r2SCAN meta-GGA gives Ba3Nb4O12 in Im-3m a unit cell volume (Z = 2) of 532.0 Å³ and a volume per atom of 14.00 Å³.
r2SCAN meta-GGA predicts that VCrRh6 in Pmmn has a unit cell volume of 215.5 Å³ and a number of atoms in the cell of 16.
r2SCAN meta-GGA predicts that AgSbO3 in Fd-3m has a unit cell volume of 1088 Å³ and a number of atoms in the cell of 80.
r2SCAN meta-GGA predicts that LaCu2In in Fm-3m has a unit cell volume of 321.6 Å³ and a number of atoms in the cell of 16.